First-principles data

Formula  Symmetry  Case  Functional  Remark  Formation enthalpy [eV]
Fe2Co2PtNi3  Pmm2  neutral Fe vacancy (next to 6 Co and 6 Ni), 32-atom cell, from the pure elements  PET-OMat-S (machine-learned potential)  -  2.15
Ag$_{2}$ZnSiO$_{4}$  Pc, no. 7  V$_{O}^{0}$, under O-rich growth conditions, 2a site at x = 0.62, y = 0.4, z = 0.71  r2SCAN meta-GGA  -  3.71
Ba3CaRhO6  R-3c  neutral O vacancy, O-rich  r2SCAN meta-GGA  -  3.52
MgSc$_{4}$Cu$_{5}$  P4/mmm, no. 123  V$_{Mg}^{0}$, relative to the pure elements, supercell of 40 atoms  DFT (PBEsol)  doubtful  1.94
Zn$_{4}$HfSnO$_{8}$  P2/m, no. 10  O$_{i}^{0}$, relative to the pure elements, supercell of 28 atoms  DFT (PBEsol)  -  1.22
alpha-SrSiO3  C2/c  neutral O vacancy, site 8f at 0.11 0.31 0.75, O-rich  r2SCAN meta-GGA  -  5.84
Cr2O3  R-3c  neutral Cr vacancy, Cr-rich  r2SCAN+U  -  6.86
Mo12Ir2PtAl  Pmm2  neutral Mo vacancy (next to 2 Ir, 10 Mo and 2 Pt), 32-atom cell, from the pure elements  DFT (PBEsol)  -  2.40
Mn$_{3}$Ga$_{4}$  R$\bar{3}$m, no. 166  Ga$_{Mn}^{0}$ (11-fold site), 28-site supercell, μ_Ga at the Ga-rich limit  DFT (PBEsol)  -  0.24
RhMn3Te8  -  neutral Rh-on-Mn antisite in a sheet, 36-atom cell, from the pure elements  HSE06 hybrid DFT  doubtful: it includes the strain energy of another functional's geometry  -0.41
CsRbHOCl  Cm, no. 8  O$_{i}^{0}$, relative to the pure elements, supercell of 30 atoms  r2SCAN+D4  -  0.54
Sn$_{3}$WO$_{6}$  C2/c, no. 15  V$_{O}^{0}$, at (0.21, 0.14, 0.06), Wyckoff 8f, μ_O at the O-rich limit  r2SCAN+rVV10  -  4.42
SrIn$_{5}$  F$\bar{4}$3m, no. 216  V$_{Sr}^{0}$, 24-site supercell, μ_In at the In-rich limit  DFT-LDA  doubtful: it includes the strain energy of another functional's geometry  1.31
TaNbW6  Cmmm  neutral C interstitial, 32-atom cell, from the pure elements  PET-OMat-S (machine-learned potential)  -  1.07
Ba2ScTiO6  Fm-3m  neutral H interstitial, 30-atom cell, from the pure elements  MACE-MPA-0 (machine-learned potential)  -  -2.08
Fe$_{3}$CoPd$_{2}$Ni$_{6}$  Pm, no. 6  Co$_{Pd}^{0}$ (next to 4 Fe, 6 Ni and 2 Pd), relative to the pure elements, supercell of 24 atoms  r2SCAN+rVV10  doubtful: it includes the strain energy of another functional's geometry  0.15
V2Cr3  I4/mmm  neutral V-on-Cr antisite (14-fold site), 25-atom cell, V-rich  DFT (PBEsol)  -  -0.08
CaV$_{4}$O$_{10}$  Pmm2, no. 25  v$_{O}^{0}$, at (0, 0.35, 0.89), Wyckoff 2g, in the O-rich regime  r2SCAN+U  -  2.05
Sr$_{5}$Zn$_{6}$  Cmmm, no. 65  V$_{Zn}^{0}$ (site 3 of 3), 33-site supercell, μ_Sr at the Sr-rich limit  HSE06 hybrid DFT  doubtful: it includes the strain energy of another functional's geometry  0.35
Ga$_{6}$PAs$_{4}$Sb  Cm, no. 8  P$_{As}^{0}$ (site 2 of 4), relative to the pure elements, supercell of 36 atoms  DFT-LDA  doubtful: it includes the strain energy of another functional's geometry  -0.09
Y$_{3}$Au$_{7}$Ga$_{4}$  P$\bar{1}$, no. 2  V$_{Y}^{0}$ (site 2 of 2), relative to the pure elements, supercell of 28 atoms  DFT (PBEsol)  -  3.55
Cs$_{2}$SnHg$_{2}$Te$_{4}$  P$\bar{1}$, no. 2  V$_{Hg}^{0}$, relative to the pure elements, supercell of 36 atoms  DFT (PBEsol)  doubtful: a reported test of magnetic order or of stability may not show what is said of it  0.73
CaLa$_{2}$Cu$_{2}$O$_{6}$  I4/mmm, no. 139  V$_{Cu}^{0}$, Cu-rich limit  r2SCAN meta-GGA  -  1.66
Rb$_{2}$OsF$_{6}$  P$\bar{3}$m1, no. 164  Cu$_{i}^{0}$, relative to the pure elements, supercell of 27 atoms  DFT (PBEsol)  -  2.35